Simulation summary

With r2SCAN, we obtain for TlNbO4 (P2/c) a conventional cell volume of 154.0 Å³, a number of atoms in the cell of 12 and a volume per atom of 12.83 Å³.
Calculations on lanthanum zinc hafnium arsenide (LaZnHfAs3) (P2_1/m) with PBEsol yield a volume of the unit cell (Z = 2) of 264.2 Å³.
With MACE-MPA-0 (machine-learned potential), we obtain for titanium tantalum oxide (TiTaO4) (P4/mmm) a unit cell volume of 60.36 Å³ and a number of atoms in the cell of 6.
Calculations on CSi2 (P-3m1) with GFN1-xTB (tight binding) (remark: doubtful: it relaxed to a cell whose proportions differ from the given one's by over 8%) yield a volume of the unit cell (Z = 2) of 87.03 Å³.